- orthorhombic Bi2 Cd1 Rb2 Sr1 (Pmc2_1): r²SCAN+rVV10 nearest-neighbour Cd–Bi distance 3.03 Å, nearest-neighbour Sr–Bi distance 3.42 Å, nearest-neighbour Rb–Bi distance 3.53 Å
- trigonal Ba3 O9 Pt2 Sr1 (P-3m1): r2SCAN meta-GGA nearest-neighbour Pt–O distance 1.92 Å, nearest-neighbour Sr–O distance 2.34 Å, nearest-neighbour Ba–O distance 2.91 Å